Within r2SCAN0, wurtzite cadmium selenide (P6_3mc, No. 186) is found to have a conventional cell volume (Z = 2) of 114.0 Å³.